- rutile MnF2 (space group P42/mnm): r²SCAN+U rms displacement along one axis at 298 K (Mn) 0.095 Å, rms displacement along one axis at 298 K (F) 0.123 Å
- sillenite Bi12SiO20: DFT-r2SCAN rms displacement along one axis at 298 K (Bi) 0.099 Å, rms displacement along one axis at 298 K (Si) 0.091 Å, rms displacement along one axis at 298 K (O) 0.113 Å
- CdCl2-type CoCl2: r²SCAN+U+rVV10 rms displacement along one axis at 298 K (Co) 0.116 Å, rms displacement along one axis at 298 K (Cl) 0.114 Å
- Gd2W2O9 (space group P21/c): DFT-r2SCAN rms displacement along one axis at 298 K (Gd) 0.074 Å, rms displacement along one axis at 298 K (W) 0.060 Å, rms displacement along one axis at 298 K (O) 0.082 Å
- LiNd2HO3 (space group Immm): DFT-r2SCAN rms displacement along one axis at 298 K (Li) 0.119 Å, rms displacement along one axis at 298 K (Nd) 0.064 Å, rms displacement along one axis at 298 K (O) 0.079 Å, rms displacement along one axis at 298 K (H) 0.143 Å
- K2TeO3 (space group P-3): DFT-r2SCAN rms displacement along one axis at 298 K (K) 0.146 Å, rms displacement along one axis at 298 K (Te) 0.115 Å, rms displacement along one axis at 298 K (O) 0.164 Å
- Nb6Co16Si7 G phase: DFT-r2SCAN rms displacement along one axis at 298 K (Nb) 0.062 Å, rms displacement along one axis at 298 K (Co) 0.058 Å, rms displacement along one axis at 298 K (Si) 0.061 Å
- double perovskite La2MgPtO6: DFT-r2SCAN rms displacement along one axis at 298 K (La) 0.073 Å, rms displacement along one axis at 298 K (Mg) 0.070 Å, rms displacement along one axis at 298 K (Pt) 0.052 Å, rms displacement along one axis at 298 K (O) 0.084 Å
- Cu3TaTe2S2 (space group Cmm2): DFT-r2SCAN rms displacement along one axis at 298 K (Cu) 0.119 Å, rms displacement along one axis at 298 K (Ta) 0.081 Å, rms displacement along one axis at 298 K (Te) 0.100 Å, rms displacement along one axis at 298 K (S) 0.100 Å
- Mg2CoNb2O8 (space group C2/c): r²SCAN+U rms displacement along one axis at 298 K (Mg) 0.076 Å, rms displacement along one axis at 298 K (Co) 0.075 Å, rms displacement along one axis at 298 K (Nb) 0.063 Å, rms displacement along one axis at 298 K (O) 0.078 Å
- WFeSi (space group F-43m): DFT-r2SCAN rms displacement along one axis at 298 K (W) 0.047 Å, rms displacement along one axis at 298 K (Fe) 0.048 Å, rms displacement along one axis at 298 K (Si) 0.058 Å
- Heusler Ru2HfSn (space group Fm-3m): DFT-r2SCAN rms displacement along one axis at 298 K (Ru) 0.054 Å, rms displacement along one axis at 298 K (Hf) 0.054 Å, rms displacement along one axis at 298 K (Sn) 0.057 Å
- Bi2MnS4 (space group Fd-3m): r²SCAN+rVV10 rms displacement along one axis at 298 K (Bi) 0.127 Å, rms displacement along one axis at 298 K (Mn) 0.114 Å, rms displacement along one axis at 298 K (S) 0.114 Å
- K3VO(CO3)(O2)2 (space group Cm): DFT-r2SCAN rms displacement along one axis at 298 K (K) 0.145 Å, rms displacement along one axis at 298 K (V) 0.110 Å, rms displacement along one axis at 298 K (C) 0.116 Å, rms displacement along one axis at 298 K (O) 0.141 Å
- Mn3As (space group Cmcm): DFT-r2SCAN rms displacement along one axis at 298 K (Mn) 0.095 Å, rms displacement along one axis at 298 K (As) 0.081 Å
- Sc2Ti4O9 (space group Cc): r²SCAN+U rms displacement along one axis at 298 K (Sc) 0.065 Å, rms displacement along one axis at 298 K (Ti) 0.064 Å, rms displacement along one axis at 298 K (O) 0.073 Å
- NiV2O6 (space group P-1): r²SCAN+U rms displacement along one axis at 298 K (Ni) 0.071 Å, rms displacement along one axis at 298 K (V) 0.066 Å, rms displacement along one axis at 298 K (O) 0.084 Å
- pyrochlore Gd2Hf2O7: DFT-r2SCAN rms displacement along one axis at 298 K (Gd) 0.095 Å, rms displacement along one axis at 298 K (Hf) 0.058 Å, rms displacement along one axis at 298 K (O) 0.083 Å
- Cs2La2CeS6 (space group C2/m): r²SCAN+rVV10 rms displacement along one axis at 298 K (Cs) 0.155 Å, rms displacement along one axis at 298 K (La) 0.106 Å, rms displacement along one axis at 298 K (Ce) 0.097 Å, rms displacement along one axis at 298 K (S) 0.113 Å
- Ba3Fe2RhO9 (space group P63mc): r²SCAN+U rms displacement along one axis at 298 K (Ba) 0.081 Å, rms displacement along one axis at 298 K (Fe) 0.067 Å, rms displacement along one axis at 298 K (Rh) 0.059 Å, rms displacement along one axis at 298 K (O) 0.088 Å
- Zn4B6O13 (space group I-43m): DFT-r2SCAN rms displacement along one axis at 298 K (Zn) 0.069 Å, rms displacement along one axis at 298 K (B) 0.060 Å, rms displacement along one axis at 298 K (O) 0.066 Å
- Zn2MnTeO6 (space group C2/c): r²SCAN+U rms displacement along one axis at 298 K (Zn) 0.081 Å, rms displacement along one axis at 298 K (Mn) 0.087 Å, rms displacement along one axis at 298 K (Te) 0.060 Å, rms displacement along one axis at 298 K (O) 0.084 Å
- Mn2As (space group P4/nmm): DFT-r2SCAN rms displacement along one axis at 298 K (Mn) 0.099 Å, rms displacement along one axis at 298 K (As) 0.085 Å
- SrCa3Si2 (space group Pmc21): DFT-r2SCAN rms displacement along one axis at 298 K (Sr) 0.114 Å, rms displacement along one axis at 298 K (Ca) 0.117 Å, rms displacement along one axis at 298 K (Si) 0.106 Å